First-principles data

r2SCAN's bands with HSE06's correction to the gap (with spin-orbit coupling) gives K3Cu3As2 in R-3m (temperature: 600, doping: 20) a calculated bandgap including spin-orbit coupling (negative if the bands overlap) of 2.02 eV.